We ran GGA-PBEsol on ScPtCo2 in P4/mmm (spins up-down-up-down) and found that its net magnetic moment μ is 0.0 Bohr magnetons per atom.
We ran r²SCAN on Gd2S3-type Y2O3 in Pnma, no. 62 and found that its net magnetic moment μ is 0.0 Bohr magnetons per atom.
We ran r²SCAN on cubic Sc3CuN in Pm-3m, no. 221 and found that its net magnetic moment μ is 0.2 Bohr magnetons per atom.
When orthorhombic Mn2Ga2AlIn in Pmm2, no. 25 (Pmm2-ordered, unlike-pair fraction 0%) is calculated with GGA-PBEsol, the net magnetic moment μ is 0.5 Bohr magnetons per atom.